compound, symmetry, method, remark, result
AuCuSb4Y2, "P-4m2, #115", PET-MAD-S 1.6 (machine-learned potential), -, elastic stiffness c11 116.7 GPa; elastic stiffness c12 57.39 GPa; elastic stiffness c13 59.58 GPa; elastic stiffness c33 78.09 GPa; elastic stiffness c44 -0.13 GPa
AuZn3, "Fm-3m, #225", PET-OMAD-S (machine-learned potential), doubtful: the cell is unstable against strain in DFT, elastic stiffness c11 92.48 GPa; elastic stiffness c12 118.2 GPa; elastic stiffness c44 40.84 GPa
MoNi, "R-3m, #166", PET-OMat-S (machine-learned potential), -, elastic stiffness c11 248.2 GPa; elastic stiffness c12 232.5 GPa; elastic stiffness c13 117.9 GPa; elastic stiffness c33 363.0 GPa; elastic stiffness c44 68.50 GPa
osmium disulfide, "P4_2/mnm, #136", DFT-PBEsol, doubtful: the cell is unstable against strain in DFT, elastic stiffness c11 -82.41 GPa; elastic stiffness c12 457.4 GPa; elastic stiffness c13 131.2 GPa; elastic stiffness c33 390.0 GPa; elastic stiffness c44 79.07 GPa